a doped AlAs layer (d = 1.1 µm, N = 1·10¹⁵ cm⁻³) was studied in GGA-PBEsol, where its mixing enthalpy ΔH_mix relative to the binaries equals 0.0 meV atom⁻¹.
Ti5Nb5Ge6 in Amm2 (+1.2% uniaxial strain along [100]) was studied in GGA-PBE, where its computed bandgap energy equals 0.0 eV.
MgAu in P4/nmm, no. 129 was studied in r2SCAN meta-GGA, where its computed bandgap energy equals 0.0 eV.
Within the RPA on formation and cohesion (on PBE's orbitals), ScHTe in P-6m2, no. 187 is found to have a formation energy in the random phase approximation of -1.03 eV atom⁻¹ and a RPA cohesive energy of 3.75 eV atom⁻¹.
Measurements on BiCuOSe (P4/nmm) find a density of 8.9 g/cm³ (298 K, theoretical density from unit cell). BiCuOSe in P4/nmm, no. 129 was studied in r²SCAN+rVV10, where its density equals 8.93 g/cc, its energy above the convex hull of competing phases equals -11 meV atom⁻¹ and its cohesive energy Ec equals 3.80 eV atom⁻¹.
Cu11O6 in C2/m, no. 12 was studied in r2SCAN meta-GGA, where its formation energy equals -0.5 eV atom⁻¹.
Within r²SCAN+rVV10, MgAuSb in P4/nmm, no. 129 is found to have a density of 8.53 g/cc, an energy above the convex hull of competing phases of 184 meV atom⁻¹, a cohesive energy Ec of 3.08 eV atom⁻¹ and a N(EF) of 0.11 per eV per atom.
Experimentally, Rb2Te (phase not stated) has a density of 3.62 g/cm³ (pycnometric). Within r²SCAN+rVV10, Rb2Te in P-1 is found to have a density of 2.69 g/cc, an energy above the convex hull of competing phases of 136 meV atom⁻¹ and a cohesive energy Ec of 2.45 eV atom⁻¹.